First-principles data

We ran r2SCAN on Cu2HgPbS3Te [Cm] and found that its volume is 24 Å³ per atom.

We ran r2SCAN+U+rVV10 on Mn3I7Br [P3m1] and found that its magnetic moment is 1.2 μB per atom.

When C8H18Cl6N10P6 [P-1] is calculated with r2SCAN+rVV10, the mean Bader basin volume (C) is 8.2 Å³, the mean Bader basin volume (H) is 6.3 Å³, the mean Bader basin volume (P) is 4.0 Å³, the mean Bader basin volume (N) is 15.9 Å³ and the mean Bader basin volume (Cl) is 30.7 Å³.

When post-aragonite SrCO3 [Pmmn] is calculated with r2SCAN, the electron mass (along c) is 2.4 m_e, the electron mass (along a) is 2.9 m_e and the electron mass (along b) is 3.3 m_e.

When CuNd2O4 [I4/mmm] (on the lattice of Dy2CuO4) is calculated with PBEsol, the mean distance to the nearest neighbour is 2.114 Å and the mean distance from the Nd site to its 4 nearest neighbours is 2.262 Å.

We ran r2SCAN+rVV10 on vacancy-ordered double perovskite Cl6Cs2Te (at 300 K) and found that its cubic forces at classical thermal displacements percent of harmonic is 24, its four phonon percent of heat carrying phonons scattering is 15 and its tunnelling percent of conductivity is 22.

We ran r2SCAN+D3(BJ) on PdGeS4 [C2/m] and found that its lowest optical phonon at the zone centre (negative if imaginary) is 134.0 cm⁻¹.

When electrons in Na2C6O4Br2·4H2O [P-1] is calculated with r2SCAN + spin-orbit coupling (remark: The undoped crystal's own electrons and holes change the coefficient by 10 μV/K or more up to 10¹⁸ per cm³ at 900 K, and the second set's often at heavier doping and lower temperature too. Those values hang on the gap, and on giving electrons and holes the same relaxation time. r2SCAN usually makes a gap too narrow. HSE06 gives these bands a gap of 2.34 eV; The electrons are so heavy that they may hop rather than move in bands, which the calculation assumes), the highest power factor over relaxation time (300 K) is 2.1 ×10¹⁰ W/(m K² s), the highest power factor over relaxation time (600 K) is 1.4 ×10¹⁰ W/(m K² s) and the highest power factor over relaxation time (900 K) is 1.0 ×10¹⁰ W/(m K² s).

We ran r2SCAN+D3(BJ)+SOC on ordered Cs2Sr2As0.5P0.5Bi [I4mm] and found that its computed band gap is 1.1 eV.

We ran r2SCAN on CaMg2MnS4 [I4/mmm] and found that its computed band gap is 2.4 eV.

We ran r2SCAN on Hf2Mn [Fd-3m] and found that its states at Fermi level with spin-orbit coupling is 0.70 per eV per atom and its cohesive energy with spin-orbit coupling is 5.16 eV/atom.

When free holes in hexagonal elpasolite AlCs2F6Na [R-3m] is calculated with r2SCAN + spin-orbit coupling (remark: The holes are so heavy that they may hop rather than move in bands, which the calculation assumes), the highest power factor over relaxation time (300 K) is 1.7 ×10¹⁰ W/(m K² s), the highest power factor over relaxation time (600 K) is 2.6 ×10¹⁰ W/(m K² s) and the highest power factor over relaxation time (900 K) is 3.1 ×10¹⁰ W/(m K² s).